Ba6YMn(BO3)6 (P-1) by r2SCAN+U -> r2SCAN+U BTE phonon MFP at 50% thermal conductivity accumulation at 300 K 40.6 nm, four-phonon contribution to the total scattering rate of heat-carrying phonons at 300 K (BTE, r2SCAN+U) 5.5 %